First-principles data

ordered In0.8Al0.1Ga0.1P0.4Sb0.6 (C2) by MACE-MPA-0 (machine-learned potential) => formation energy from the elements -0.16 eV/atom
InAu2Bi (Amm2) by r2SCAN+D4 (remark: doubtful: it includes the strain energy of another functional's geometry) => formation energy from the elements -0.11 eV/atom
LiScPb2O6 (R3) by vdW-DF => formation energy from the elements -1.82 eV/atom
V4Mo3Ru (P4/mmm) by DFT (r2SCAN) => formation energy from the elements -0.24 eV/atom